Simulation summary

Ca2CuSb (I4/mmm) | optB88-vdW | unit-cell volume 203.7 Å³ | number of formula units Z 2
ordered Mg0.8Zn0.2O (I4/m) | DFT-r2SCAN | conventional cell volume (20 atoms) 187.6 Å³
IrPt3 (Pm-3m) | PET-OMAD-S (machine-learned potential) | conventional cell volume (4 atoms) 59.05 Å³
tri-α-PbO2-type zinc tantalate | r2SCANh | conventional cell volume (36 atoms) 406.8 Å³
Sr2MgB2S6 (C2/m) | WC | cell volume V (22 atoms) 458.4 Å³ | volume per atom 20.84 Å³
Ge2Te2SSe (Cm) | r2SCAN+D3(BJ) | cell volume 386.8 Å³ | number of formula units Z 2
PdPt3Ag2S6 (C2/m) | MACE-MPA-0 (machine-learned potential) | volume of the unit cell 466.1 Å³ | number of atoms in the cell 24
PdTl2 (I4/mcm) | DFT-r2SCAN | unit cell volume (12 atoms) 270.5 Å³
BaLaAg2Sb2 (P-3m1) | DFT-r2SCAN | volume of the unit cell 176.9 Å³ | number of atoms in the cell 6
Ti3Ir2Ga3 (P-62m) | DFT-PBEsol | cell volume V 123.7 Å³ | number of formula units Z 1 | volume per atom 15.46 Å³
NaClF6 (R-3) | PBEsol+D3(BJ) | unit cell volume (hexagonal axes, Z = 3) 297.3 Å³
TiMnCo3Sn (P3m1) | DFT-r2SCAN | cell volume 79.38 Å³ | number of atoms in the cell 6
Cd3S2Se (R3m) | DFT-PBEsol | conventional cell volume (hexagonal axes, Z = 6) 928.9 Å³
GaInO3 (Cm) | vdW-DF-cx | cell volume V 244.6 Å³ | number of atoms in the cell 20
V5S9 (C2/m) | DFT-r2SCAN | conventional cell volume 1007 Å³ | number of formula units Z 4
CaTi2Te5 (Cmcm) | DFT-r2SCAN | unit cell volume (32 atoms) 928.0 Å³
Ni (Fm-3m) | DFT (LDA) | unit cell volume (4 atoms) 40.08 Å³
TaPd2Zn (P4/mmm) | OFR2 | volume of the unit cell 59.19 Å³ | number of formula units Z 1 | volume per atom 14.80 Å³
KSc2FeO6 (R-3) | DFT-PBEsol | volume of the unit cell (hexagonal axes, Z = 3) 380.5 Å³
In4PO4I (C2/m) | DFT-r2SCAN | cell volume (Z = 2) 378.2 Å³
HfZrS2Se2 (P1) | HSE06+D3(BJ) | conventional cell volume 134.0 Å³ | number of formula units Z 1 | volume per atom 22.33 Å³
Li3Cu3Zn2Al6SeS13 (P1) | DFT-r2SCAN | cell volume (Z = 1) 538.2 Å³
AgNiP (I4/mmm) | DFT (LDA) | cell volume V (12 atoms) 161.3 Å³
Sc3AlB8 (P6/mmm) | DFT-r2SCAN | unit-cell volume 115.2 Å³ | number of atoms in the cell 12